Calculated properties

1. tetragonal Sc9In2Ga (space group P4/mmm): r2SCAN electron population outside the atomic regions per formula unit 0.32
2. tetragonal Pr5Mg41 (space group I4/m): r2SCAN electron population outside the atomic regions per formula unit 2.94
3. cubic Ca3Pd6Ga2 (space group Im-3m): r2SCAN electron population outside the atomic regions per formula unit 0.14
4. CaLa3N (space group Pm-3m): r2SCAN+rVV10 electron population outside the atomic regions per formula unit 0.02
5. orthorhombic Ba3Si2N4 (space group Imma): r2SCAN electron population outside the atomic regions per formula unit 0.12
6. cubic Tb4CoCd (space group F-43m): r2SCAN electron population outside the atomic regions per formula unit 0.10
7. cubic Dy4CoCd (space group F-43m): r2SCAN electron population outside the atomic regions per formula unit 0.06
8. tetragonal Mg5ZnSn4 (space group P4/mmm): r2SCAN electron population outside the atomic regions per formula unit 0.05
9. tetragonal Sc12AgIn3 (space group P4/mmm): r2SCAN electron population outside the atomic regions per formula unit 0.65
10. cubic SrLa12Co6 (space group Im-3): r2SCAN electron population outside the atomic regions per formula unit 0.54
11. cubic Sc12Fe6Bi (space group Im-3): r2SCAN electron population outside the atomic regions per formula unit 0.42
12. TmMgSn (space group I4/mmm): r2SCAN electron population outside the atomic regions per formula unit 0.07
13. hexagonal La15Ge9O (space group P63mc): r2SCAN electron population outside the atomic regions per formula unit 0.24
14. Ca5Bi2As (space group Pnma): r2SCAN+rVV10 electron population outside the atomic regions per formula unit 0.33
15. hcp Cs: r2SCAN electron population outside the atomic regions per formula unit 0.02
16. cubic Tb3Ni6Al2 (space group Im-3m): r2SCAN electron population outside the atomic regions per formula unit 0.03
17. monoclinic Sc2OCl3 (space group C2/m): r2SCAN+rVV10 electron population outside the atomic regions per formula unit 0.03
18. Tm5Bi3 (space group Pnma): r2SCAN+rVV10 electron population outside the atomic regions per formula unit 0.13
19. Ba8Rh3Se (space group R-3m): r2SCAN+rVV10 electron population outside the atomic regions per formula unit 0.31